SevenNet-l3i5 (machine-learned potential) gives TiHfSr₂O₆ (space group Pmm2) a unit cell volume of 134.0 Å³ and a number of formula units Z of 1. PET-OMat-S (machine-learned potential) gives alpha-trisilicon tetranitride a unit cell volume of 298.7 Å³, a number of atoms in the cell of 28 and a volume per atom of 10.67 Å³. LDA gives Sn₂Pd (space group Fm-3m) a unit cell volume of 261.6 Å³ and a number of formula units Z of 4. r2SCAN gives ZrTiC₂ (space group P4/mmm) a unit cell volume of 46.87 Å³ and a number of formula units Z of 1.